Simulation summary

When WSe3 (P4/nmm) is calculated with optB88-vdW (remark: doubtful: it relaxed to a cell whose proportions differ from the given one's by over 8%), the volume of the conventional unit cell (8 atoms) is 277.6 Å³.
We ran GGA-PBEsol on hexagonal Ni2In (P63/mmc) and found that its unit-cell volume is 80.64 Å³ and its number of formula units Z is 2.
When Ti5Si3 (I4/mcm) is calculated with r²SCAN, the cell volume (Z = 4) is 491.8 Å³.
We ran r²SCAN on Ga2BN3 (Imm2) and found that its unit cell volume (Z = 2) is 112.4 Å³.
When Sc2InN3 (C2/m) is calculated with GGA-PBE, the unit-cell volume is 289.0 Å³ and the number of formula units Z is 4.
When EuCd2Sb2 (P-3m1) is calculated with r²SCAN, the conventional cell volume (Z = 1) is 149.6 Å³ and the volume per atom is 29.92 Å³.
When MgCdSTe (R3m) is calculated with PET-OMAD-S (machine-learned potential), the unit cell volume (hexagonal axes) is 339.4 Å³, the number of formula units Z is 3 and the volume per atom is 28.28 Å³.
When CuHg2NiO4 (P2/c) is calculated with r²SCAN, the cell volume is 206.7 Å³ and the number of formula units Z is 2.
We ran r2SCAN+rVV10 on CdGaCl4 (P-1) and found that its conventional cell volume (Z = 2) is 321.1 Å³ and its volume per atom is 26.76 Å³.
When Hf3Co6B3SiGe2 (Fmm2) is calculated with GGA-PBEsol (remark: doubtful: it relaxed to a cell whose proportions differ from the given one's by over 8%), the unit cell volume is 702.6 Å³ and the number of atoms in the cell is 60.
When AuIn2 (Fm-3m) is calculated with PET-OMat-S (machine-learned potential), the cell volume V (Z = 4) is 293.7 Å³.
When LaCrF6 (Fm-3m) is calculated with r2SCAN+U, the unit cell volume is 609.3 Å³ and the number of atoms in the cell is 32.
We ran r²SCAN on Au2Ag2Ga (C2/c) and found that its volume of the unit cell (20 atoms) is 344.3 Å³ and its volume per atom is 17.22 Å³.
When PtTiF7 (P-1) is calculated with r2SCAN+rVV10, the cell volume V is 240.5 Å³ and the number of atoms in the cell is 18.
When Sc3Pt4Zn2 (C2/m) is calculated with PET-OMat-S (machine-learned potential), the volume of the conventional unit cell (Z = 2) is 311.8 Å³.
When LiFe2CrV2O8 (C2221) is calculated with r2SCAN+U, the conventional cell volume (112 atoms) is 1150 Å³.
We ran r²SCAN on NiPtAl2 (P21) and found that its volume of the conventional unit cell (Z = 4) is 213.8 Å³ and its volume per atom is 13.36 Å³.
We ran r²SCAN on GeNb2O6 (C2/c) and found that its cell volume (Z = 4) is 455.8 Å³ and its volume per atom is 12.66 Å³.
We ran r²SCAN on SrPdAl3 (Cmcm) and found that its unit cell volume (20 atoms) is 414.2 Å³.
We ran r2SCAN-L on Cr3Si (Pm-3n) and found that its unit cell volume (8 atoms) is 89.79 Å³.
We ran HSE12s on In4AlN2Sb3 (R3m) and found that its unit cell volume (hexagonal axes, Z = 3) is 746.2 Å³.
When AlB4As3P2 (Fmm2) is calculated with rev-vdW-DF2, the unit cell volume is 772.3 Å³, the number of formula units Z is 4 and the volume per atom is 19.31 Å³.
When LaPd4Ge2 (P42/mnm) is calculated with PET-OMat-S (machine-learned potential), the volume of the unit cell is 253.5 Å³ and the number of atoms in the cell is 14.
When NiNb2Se6 (P42/mnm) is calculated with PET-OMat-S (machine-learned potential), the cell volume is 402.2 Å³, the number of formula units Z is 2 and the volume per atom is 22.34 Å³.
We ran HSE on RbHS (P21/m) and found that its volume of the unit cell (Z = 2) is 163.2 Å³.
We ran optB88-vdW on Li2WO4 (R-3) and found that its unit cell volume (hexagonal axes) is 1724 Å³ and its number of formula units Z is 18.
We ran PET-MAD-S 1.6 (machine-learned potential) on Ca2MgWO6 (Fm-3m) and found that its unit cell volume is 471.3 Å³ and its number of formula units Z is 4.
We ran r²SCAN on TiTa2NbO8 (C2/m) and found that its unit cell volume is 275.8 Å³, its number of formula units Z is 2 and its volume per atom is 11.49 Å³.
When Ca2GaAlO5 (Pnma) is calculated with HSE, the unit cell volume is 424.4 Å³, the number of formula units Z is 4 and the volume per atom is 11.79 Å³.
We ran HISS+SOC on Pb3Hg2Se3Te2 (Cm) (remark: doubtful: it relaxed to a cell whose proportions differ from the given one's by over 8%) and found that its unit cell volume (20 atoms) is 624.8 Å³.
When LaAuZn2In (F222) is calculated with SevenNet-0 (machine-learned potential), the unit cell volume (20 atoms) is 432.8 Å³.
We ran r²SCAN on SmAu4In (F-43m) and found that its volume of the conventional unit cell is 492.2 Å³ and its number of atoms in the cell is 24.